Simulation summary

Compound & Symmetry & Functional & Remark & Result \\
\hline
Cs2SiH6 & P-3m1 & PET-MAD-S 1.6 (machine-learned potential) & doubtful: it relaxed to a cell whose proportions differ from the given one's by over 8% & volume of the unit cell 142.8 Å³; number of formula units Z 1 \\
Al₂GaBP₄ & Amm2, no. 38 & r2SCAN & - & unit cell volume (Z = 2) 290.8 Å³ \\
Mg4CuGa & C2/c & r2SCAN & - & cell volume (Z = 4) 463.6 Å³; volume per atom 19.32 Å³ \\
VTaB₄ & Immm, no. 71 & HSE06 & - & unit cell volume 101.2 Å³; number of atoms in the cell 12 \\
Pd₂Co₅Fe₃ & P3m1, no. 156 & EAM (force field) & - & unit cell volume 121.2 Å³; number of formula units Z 1; volume per atom 12.12 Å³ \\
bcc V & - & PBEsol & - & volume of the unit cell (2 atoms) 25.92 Å³ \\
Sc2O2Se & Immm & r2SCAN & - & conventional cell volume 166.8 Å³; number of atoms in the cell 10 \\
Co₂NiSi₆ & Immm, no. 71 & PBEsol & - & cell volume V (18 atoms) 228.1 Å³; volume per atom 12.67 Å³ \\
Pt₃NbS₈ & P3̄m1, no. 164 & rVV10 & - & volume of the unit cell (12 atoms) 239.9 Å³; volume per atom 19.99 Å³ \\
Sc₄CSe₃ & I4/mmm, no. 139 & r2SCAN & - & unit-cell volume (Z = 2) 300.6 Å³; volume per atom 18.79 Å³ \\
ScIr2In & Fm-3m & PET-OMat-S (machine-learned potential) & - & unit cell volume 270.5 Å³; number of atoms in the cell 16 \\
hexagonal LaBr₃ & - & PBE & - & conventional cell volume (8 atoms) 258.5 Å³ \\
LuIn2 & P6/mmm & r2SCAN & - & cell volume (Z = 1) 72.51 Å³; volume per atom 24.17 Å³ \\
BiCaRb & Pnma, no. 62 & r²SCAN+rVV10 & - & volume of the unit cell (Z = 4) 468.8 Å³; volume per atom 39.07 Å³ \\
K2Tl2IrO6 & C2/m & r2SCAN & - & unit cell volume (Z = 2) 356.6 Å³ \\
CrRb₂F₆ & I4/mmm, no. 139 & PBE & - & unit cell volume 334.1 Å³; number of atoms in the cell 18 \\
SrNaSb & P6₃/mmc, no. 194 & HSE06 & - & cell volume (6 atoms) 191.1 Å³ \\
BaTiO3 & R-3 & rigid-ion Morse (force field) & - & volume of the conventional unit cell (hexagonal axes, Z = 6) 447.2 Å³; volume per atom 14.91 Å³ \\
LaB₂C & R3̄m, no. 166 & r2SCAN & - & volume of the unit cell (hexagonal axes, Z = 9) 466.6 Å³ \\
Ga₃AsS₃ & Cm, no. 8 & r2SCAN & - & unit cell volume 316.0 Å³; number of atoms in the cell 14 \\
AcPt2Pb2 & I4/mmm & PBE & - & unit cell volume (Z = 2) 260.4 Å³ \\
TeO3 & R-3c & r²SCAN+rVV10 & - & cell volume (hexagonal axes) 271.2 Å³; number of atoms in the cell 24 \\
Pd₉Fe₂Li₉ & P4mm, no. 99 & r2SCAN & - & cell volume V (Z = 1) 263.4 Å³ \\
Si₄GeC₃ & P4̄3m, no. 215 & r2SCAN & - & unit cell volume (Z = 1) 101.2 Å³ \\